{"formula": "RbIrTaO6", "sg": "Imm2", "xc": "r2SCAN", "cell volume [Å³]": 547.2, "number of formula units Z": 4}